Compound & Symmetry & Case & Theory & Molecular CH4 adsorption energy (DFT, r2SCAN) [eV] \\
\hline
tetragonal ZnSnSb2 & I-42d, No. 122 & (110) surface & r2SCAN & -0.07 \\
triclinic RbW5ReAsTe7 & P1, No. 1 & (001) surface & r2SCAN & -0.11 \\